First-principles data

r2SCAN meta-GGA run on CoMn (space group Pmma, no. 51), under biaxial strain of +0.5% in the (001) plane finished: distance from Co to its farthest first-shell neighbor = 2.460 Å, (001) out-of-plane strain = -0.298 %
r²SCAN+U run on CaNiO8Pd3 (space group R-3m, no. 166) finished: enthalpy of formation = -1.2 eV/atom